Task: estimate the r2SCAN result for non-crystalline Cu–W–B (60 at.% Cu, 18 at.% W and 22 at.% B) (remark: a learned potential made the glass).
Answer: density ρ 10.750 g/cm3 and energy of formation 0.177 eV/atom

Task: estimate the r2SCAN result for ScPb2TaO6 (I4/m).
Answer: E_form -2.59 eV/atom

Q: What does r²SCAN + SOC give for Bi3In3S8 (R-3m) (remark: The undoped crystal's own electrons and holes change the coefficient by 10 μV/K or more up to 10²¹ per cm³ at 300 K, up to 10²¹ at 600 K and up to 10²¹ at 900 K, and the second set's often at heavier doping and lower temperature too. Those values, of which some even have their sign reversed, hang on the overlap, and on giving electrons and holes the same relaxation time. r2SCAN can close a real gap. HSE06 gives these bands no gap)?
A: The Seebeck coefficient Sa of the undoped material at 300 K is -3 μV K⁻¹, the Seebeck coefficient Sa of the undoped material at 600 K is -5 μV K⁻¹, the Seebeck coefficient Sa of the undoped material at 900 K is -6 μV K⁻¹, the undoped thermopower at 300 K with ∇T along c is -1 μV K⁻¹, the undoped thermopower at 600 K with ∇T along c is -3 μV K⁻¹ and the undoped thermopower at 900 K with ∇T along c is -5 μV K⁻¹.

Task: estimate the r²SCAN+rVV10 result for cubic LaSn₃(110)/trigonal SiO₂(011̄1).
Answer: shortest interatomic distance across the interface 2.22 Å and interfacial dipole shift -0.70 eV

Task: estimate the r²SCAN+U result for CsLuFeO3 (Cmcm).
Answer: per-atom electron population of the occupied Cs(5p) states 5.9, centroid of the occupied Cs 5p PDOS (E_VBM = 0) -9.09 eV, per-atom electron population of the occupied Lu(5d) states 1.3, centroid of the occupied Lu 5d PDOS (E_VBM = 0) -4.12 eV, per-atom electron population of the occupied Lu(4f) states 14 and centroid of the occupied Lu 4f PDOS (E_VBM = 0) -3.57 eV

Task: estimate the r2SCAN result for ferroelectric LiNbO3 (R3c).
Answer: energy separation ΔE to the next valence band 0.00 eV

Q: What does r²SCAN + SOC give for TlHgAsS3 (Cmce)?
A: The S (undoped, τ ∝ 1/DOS, 900 K) is -811 μV K⁻¹.

Q: What does r2SCAN give for Ca₂Rh₄GaGe₃ (P4̄m2)?
A: The K0 is 127 GPa.

Task: estimate the r²SCAN+rVV10 result for Cs₂MgCd₂Te₄ (C2/m).
Answer: Mg quadrupolar coupling constant CQ (absolute value) 11.0 MHz, highest pure quadrupole resonance frequency of magnesium 3.28 MHz, principal EFG component Vzz at the Cd site -5.06 ×10²¹ V/m² and η of the EFG at Cd 0.26

Task: estimate the r2SCAN result for AgNO3 (R3c).
Answer: mean phonon frequency ⟨ω⟩ for Ag atoms 72 1/cm, mean phonon frequency ⟨ω⟩ for N atoms 906 1/cm and mean phonon frequency ⟨ω⟩ for O atoms 461 1/cm

Q: What does r²SCAN+rVV10 give for a (022̄1)-oriented C₈H₂Mn₂O₆ surface (R3̄) (top layer half a plane of O, then O, half a plane of O, C, H, Mn, HO, Mn, HC, O, C, C₂O₂, 2 C, MnC, C, O, CO, 2 C, 2 C, CO, O, C, MnC, 2 C, C₂O₂, C, O, HC, Mn, HO, Mn, H, C, 2 O, O, O, 2 O and C)?
A: The E_surf is 0.29 J m⁻².

Task: estimate the r2SCAN result for a (010)-oriented Cs₂BaCd₂O₄ surface (C2/m) (7.9 Å slab).
Answer: CBM depth below vacuum 1.57 eV

Task: estimate the HSE06 result for LiTlCdO3 (P21/m).
Answer: calculated band gap 1.45 eV

Task: estimate the a learned potential, on slabs that it relaxed and DFT didn't result for La₅Si₂HI (I4/mcm) (face: (0 0 1)).
Answer: Wulff-averaged surface energy from slabs optimized by a machine learning interatomic potential without DFT relaxation 0.81 J m⁻², fractional contribution of the dominant facet family to the Wulff surface area, using MLFF-relaxed rather than DFT-relaxed slabs 36 %, flatness of the Wulff polyhedron based on surface slabs relaxed only with a machine-learned force field 1.6, elongation of the Wulff construction from slabs optimized with a machine learning interatomic potential but not with DFT 1, Wulff shape sphericity (MLIP-relaxed slabs, no DFT relaxation) 0.91 and A({001})/A_total in the Wulff construction (slabs relaxed by MLIP only, not DFT) 36 %

Q: What does r²SCAN + SOC give for Sr3AlAs3 (Cmce)?
A: The spin splitting of the valence band is 0.00 meV, the α (VB spin splitting) is 0.00 eV Å, the conduction band spin-splitting energy is 0.00 meV and the linear spin-splitting coefficient of the conduction band is 0.00 eV Å.

Task: estimate the TPSS result for Cd7HgS6Se2 (P3m1) (remark: doubtful: it includes the strain energy of another functional's geometry).
Answer: E_form -0.55 eV/atom

Q: What does r2SCAN give for Ba6Sc2W3O18 (R-3m)?
A: The average Bader volume of Ba is 21.6 Å3, the average Bader volume of Sc is 8.4 Å3, the average Bader volume of W is 8.6 Å3 and the average Bader volume of O is 13.1 Å3.

Task: estimate the r2SCAN result for TaFeGe (P6̄2m).
Answer: N(EF) with SOC 0.46 per eV per atom

Q: What does r2SCAN give for Y₂RuSi (Amm2)?
A: The elastic tensor component C44 is 44.3 GPa, the elastic tensor component C55 is 39.3 GPa and the elastic tensor component C66 is 45.6 GPa.

Task: estimate the r²SCAN+rVV10 result for Mg₂In₂Se₅ (P3̄m1).
Answer: shear modulus G 17.6 GPa, elastic modulus (E) 45.6 GPa, Poisson ratio (ν) 0.30, density ρ 4.86 g/cm3, bulk modulus (K) 36.4 GPa and universal anisotropic index 1.1

Task: estimate the r²SCAN+U result for NaUVO5 (C2/c).
Answer: effective valence band density of states (300 K) 8.8e+20 cm^-3, separation of the two highest valence bands in the VBM spin channel 0.00 eV and energy spacing ΔE between the α- and β-spin valence-band tops 2.50 eV

Q: What does r2SCAN give for MnFe₃B₄ (Pm)?
A: The K0 is 216 GPa.

Task: estimate the r²SCAN+D3(BJ) result for C₁₀H₁₂As₂ (P1̄) (remark: without LO-TO splitting).
Answer: maximum zone-center phonon frequency (no LO-TO splitting) 3176 1/cm

Q: What does r²SCAN+rVV10 with HSE06 band edges give for single-layer SnS on a PtTe₂ electrode (remark: this method failed a lab check: a barrier's change between two contacts, against spectra)?
A: The ΦBn is 1.15 eV and the ΦBp is 0.988 eV.